{"formula": "chalcopyrite ZnSiAs2", "xc": "DFT (r2SCAN)", "cell volume [Å³]": 343.5, "number of atoms in the cell": 16}
{"formula": "Sc3Ni4B4C3", "sg": "I4/mmm", "xc": "DFT (r2SCAN)", "cell volume [Å³]": 289.5, "number of atoms in the cell": 28}
{"formula": "ordered Ba0.25Sr0.75S", "sg": "P4/mmm", "xc": "hybrid DFT (HSE06)", "cell volume (8 atoms) [Å³]": 231.6}
{"formula": "La3Y2LuSb3As3", "sg": "Cm", "xc": "DFT (PBEsol)", "cell volume [Å³]": 675.9, "number of formula units Z": 2, "volume per atom [Å³]": 28.16}
{"formula": "Mg2LaYZn4In2", "sg": "C222", "xc": "r²SCAN+SOC", "cell volume (Z = 2) [Å³]": 432.4}
{"formula": "Ti5VS10", "sg": "P-1", "xc": "DFT (r2SCAN)", "cell volume [Å³]": 296.2, "number of formula units Z": 1}
{"formula": "Mg4YAg", "sg": "Pmma", "xc": "DFT (r2SCAN)", "cell volume (12 atoms) [Å³]": 278.5}
{"formula": "IrAg2NiAl4", "sg": "Pmm2", "xc": "DFT (PBEsol)", "cell volume (Z = 1) [Å³]": 117.1}
{"formula": "Nb3As", "sg": "Pm-3n", "xc": "hybrid DFT (HSE06)", "cell volume (8 atoms) [Å³]": 132.5}
{"formula": "CaLaGaO4", "sg": "Pnma", "xc": "DFT (r2SCAN)", "cell volume (28 atoms) [Å³]": 432.9, "volume per atom [Å³]": 15.46}
{"formula": "NbOsBe2", "sg": "Fm-3m", "xc": "DFT (r2SCAN)", "cell volume (16 atoms) [Å³]": 190.2}
{"formula": "CsKCu4S4", "sg": "Cmmm", "xc": "DFT (r2SCAN)", "cell volume [Å³]": 410.6, "number of atoms in the cell": 20, "volume per atom [Å³]": 20.53}
{"formula": "Ta(CN2)N", "sg": "P42/m", "xc": "r²SCAN+rVV10", "cell volume (Z = 4) [Å³]": 270.8, "volume per atom [Å³]": 13.54}
{"formula": "AgScInAl", "sg": "Pmmm", "xc": "MACE-MPA-0 (machine-learned potential)", "cell volume (Z = 1) [Å³]": 78.65, "volume per atom [Å³]": 19.66}
{"formula": "CuSn3", "sg": "P4/mmm", "xc": "DFT (PBE)", "cell volume [Å³]": 93.73, "number of atoms in the cell": 4}
{"formula": "GeSnS2Te2", "sg": "P-3m1", "xc": "r²SCAN+rVV10", "cell volume [Å³]": 149.2, "number of formula units Z": 1}
{"formula": "Na3TmHg2Pb2", "sg": "R-3m", "xc": "DFT (r2SCAN)", "cell volume (hexagonal axes, Z = 3) [Å³]": 618.2, "volume per atom [Å³]": 25.76}
{"formula": "Zr2Te3", "sg": "R-3c", "xc": "r²SCAN+rVV10", "cell volume (hexagonal axes, 30 atoms) [Å³]": 882.3}
{"formula": "Ti2TaC2N", "sg": "P-3m1", "xc": "DFT (PBEsol)", "cell volume [Å³]": 60.55, "number of atoms in the cell": 6, "volume per atom [Å³]": 10.09}
{"formula": "ordered Cd0.75Hg0.25S", "sg": "P-43m", "xc": "DFT-LDA", "cell volume (8 atoms) [Å³]": 193.2}
{"formula": "TaNbC", "sg": "P3m1", "xc": "PET-OMat-S (machine-learned potential)", "cell volume [Å³]": 42.40, "number of formula units Z": 1}
{"formula": "ScNb3O6", "sg": "P63/mcm", "xc": "DFT (r2SCAN)", "cell volume [Å³]": 237.4, "number of formula units Z": 2}
{"formula": "Ta8Ga", "sg": "I4/mmm", "xc": "MS0", "cell volume [Å³]": 310.9, "number of formula units Z": 2}
{"formula": "Sn8Ge7Si", "sg": "P3m1", "xc": "DFT (PBEsol)", "cell volume (16 atoms) [Å³]": 454.3}